PET-OMAD-S (machine-learned potential) predicts that BAl2N3 (Cmc21, orthorhombic) has a lowest optical phonon at the zone centre (negative if imaginary) of 268.4 cm⁻¹, a mean linear thermal expansion coefficient at 300 K of 2.856 10⁻⁶/K, a mean Grüneisen parameter at 300 K of 0.784, a heat capacity at constant pressure at 300 K of 82.08 J/(mol K) and an entropy at 298.15 K of 50.142 J/(mol K).
PET-OMAD-S (machine-learned potential) predicts that the Mg-Au-In compound MgAuIn (F-43m, cubic) has a lowest optical phonon at the zone centre (negative if imaginary) of 126.2 cm⁻¹, a mean linear thermal expansion coefficient at 300 K of 20.28 10⁻⁶/K, a mean Grüneisen parameter at 300 K of 2.240, a heat capacity at constant pressure at 300 K of 74.91 J/(mol K) and an entropy at 298.15 K of 120.93 J/(mol K).
r²SCAN gives the Ti-Ni-Cu-Al compound TiNiCuAl (F-43m, cubic) a lowest optical phonon at the zone centre (negative if imaginary) of 136.2 cm⁻¹, a mean linear thermal expansion coefficient at 300 K of 10.81 10⁻⁶/K, a mean Grüneisen parameter at 300 K of 1.802, a heat capacity at constant pressure at 300 K of 93.84 J/(mol K) and an entropy at 298.15 K of 116.44 J/(mol K).
GGA-PBEsol gives the Ru-Al compound RuAl7 (Cmmm, orthorhombic) a lowest optical phonon at the zone centre (negative if imaginary) of 119.3 cm⁻¹, a mean linear thermal expansion coefficient at 300 K of 16.10 10⁻⁶/K, a mean Grüneisen parameter at 300 K of 2.220, a heat capacity at constant pressure at 300 K of 187.60 J/(mol K) and an entropy at 298.15 K of 213.12 J/(mol K).
r²SCAN gives Ba2AuAs (barium gold arsenide) (Fm-3m, cubic) a lowest optical phonon at the zone centre (negative if imaginary) of 56.88 cm⁻¹, a mean linear thermal expansion coefficient at 300 K of 17.93 10⁻⁶/K, a mean Grüneisen parameter at 300 K of 1.642, a heat capacity at constant pressure at 300 K of 101.16 J/(mol K) and an entropy at 298.15 K of 210.36 J/(mol K).
GGA-PBEsol predicts that ordered In0.5Al0.5Sb (Pmm2, orthorhombic) has a lowest optical phonon at the zone centre (negative if imaginary) of 33.37 cm⁻¹, a mean linear thermal expansion coefficient at 300 K of 3.248 10⁻⁶/K, a mean Grüneisen parameter at 300 K of 0.383, a heat capacity at constant pressure at 300 K of 47.08 J/(mol K) and an entropy at 298.15 K of 79.42 J/(mol K).
r²SCAN predicts that the Ti-W-Al compound Ti2WAl (P4/mmm, tetragonal) has a lowest optical phonon at the zone centre (negative if imaginary) of 188.0 cm⁻¹, a mean linear thermal expansion coefficient at 300 K of 6.794 10⁻⁶/K, a mean Grüneisen parameter at 300 K of 1.316, a heat capacity at constant pressure at 300 K of 92.60 J/(mol K) and an entropy at 298.15 K of 108.44 J/(mol K).
GGA-PBEsol gives the W-Ir-Ni compound W2IrNi (P4/mmm, tetragonal) a lowest optical phonon at the zone centre (negative if imaginary) of 111.3 cm⁻¹, a mean linear thermal expansion coefficient at 300 K of 6.701 10⁻⁶/K, a mean Grüneisen parameter at 300 K of 2.203, a heat capacity at constant pressure at 300 K of 98.84 J/(mol K) and an entropy at 298.15 K of 141.08 J/(mol K).